* InGaSb₂(100) [zincblende (110)]/HfSiO₄(101) interface: r2SCAN+rVV10 interface separation energy 0.55 J m⁻², closest atomic contact across the interface 2.34 angstrom, interfacial dipole energy 0.82 eV
* R-3m PtCoO2(0001) on P63/mmc Li3As(0001): r2SCAN+rVV10 (remark: this method failed a lab check: work of separation) interface separation energy 2.60 J m⁻²
* I4/mcm W2B(101) on P42/mnm TaO2(110): r2SCAN+rVV10 interface separation energy 2.75 J m⁻², closest atomic contact across the interface 2.12 angstrom, contact potential difference Φ(W₂B) − Φ(TaO₂) 0.741 eV
* In(001)/ScSb(100) interface: r2SCAN+rVV10 interface separation energy 0.797 J m⁻², closest atomic contact across the interface 2.94 angstrom, contact potential difference Φ(In) − Φ(ScSb) -0.205 eV
* P42/mnm MnF2(110) on P63/mmc InGaO3(10-12): r2SCAN+rVV10 interface separation energy 1.47 J m⁻², closest atomic contact across the interface 2.11 angstrom, interfacial dipole energy -0.34 eV
* Ag(111)/Ag₂ZnSnS₄(001) interface: r2SCAN+rVV10 (remark: this method failed a lab check: work of separation) interface separation energy 0.876 J m⁻²
* BaO₂(001)/CaMoO₄(001) interface: r2SCAN+rVV10 interface separation energy 0.63 J m⁻², closest atomic contact across the interface 2.76 angstrom, interfacial dipole energy -0.54 eV
* TiIr₃(110)/monoclinic Al₂O₃(100) interface: r2SCAN+rVV10 (remark: this method failed a lab check: work of separation) interface separation energy 1.30 J m⁻²